First-principles data

Q: What does r2SCAN+D3(BJ) give for SiGe3S8 (space group P1)?
A: The mean separation ⟨d⟩ between germanium and its 4 closest neighbors is 2.225 angstrom.